Ag<sub>3</sub>FeF<sub>8</sub> (P1), (010)-oriented surface, terminated by F over F and Fe, from the bulk band edges / DFT (r2SCAN) / surface ionization energy: 7.24 eV
Sn<sub>2</sub>HfSiO<sub>6</sub> (R3), sheet, 1-layer / r2SCAN+rVV10 / surface ionization energy: 5.88 eV
Ge4Se3S (Pmn21), (010) surface, ending in Ge2SeS over Ge2Se2, from the bulk band edges / DFT (r2SCAN) / surface ionization energy: 4.57 eV
Th(C<sub>2</sub>O<sub>4</sub>)<sub>2</sub>·2H<sub>2</sub>O (C2/c), (100)-oriented surface, terminated by H over H, half a plane of O and O, from the bulk band edges / hybrid DFT (HSE06) / surface ionization energy: 7.63 eV
VRuAs (F-43m), (111) surface, ending in As over Ru, from the bulk band edges / hybrid DFT (HSE06) / surface ionization energy: 5.42 eV
LiBeAs (P4/nmm), (100)-oriented surface, terminated by LiBeAs over LiBeAs, from the bulk band edges / DFT (r2SCAN) / surface ionization energy: 4.44 eV
LaOBr (I4/mmm), (001)-oriented surface / DFT (r2SCAN) / surface ionization energy: 7.48 eV
SnGe<sub>2</sub> (Imma), (100)-oriented surface, H-passivated thin film, t = 8.4 Å / DFT-PBEsol / surface ionization energy: 4.41 eV
Ba<sub>4</sub>AgHgGeAs (P4/mmm), (101)-oriented surface / r2SCAN+rVV10 / surface ionization energy: 2.66 eV
AgAlTeS (Cc), (010) surface / r2SCAN+rVV10 / surface ionization energy: 5.68 eV
Sr2HgGe (Fm-3m), (110) surface, 5.5 Å film / AM05 / surface ionization energy: 1.73 eV
MnSb<sub>2</sub>F<sub>12</sub> (P-1), (011)-oriented surface, terminated by F over F and F, from the bulk band edges / hybrid DFT (HSE06) / surface ionization energy: 10.21 eV